First-principles data

1. ZnPdMgSr (#160): PBEsol ⟨ρλ⟩ (orientational average) 12.81 10⁻¹⁶ Ω m², resistivity–mean free path product in the basal plane 10.75 10⁻¹⁶ Ω m², bulk resistivity × MFP, c direction 20.76 10⁻¹⁶ Ω m², Poisson's ratio (Voigt–Reuss–Hill average) 0.309, aggregate compressional wave velocity VP 3.720 km s⁻¹, transverse sound velocity vt of the polycrystalline aggregate 1.956 km s⁻¹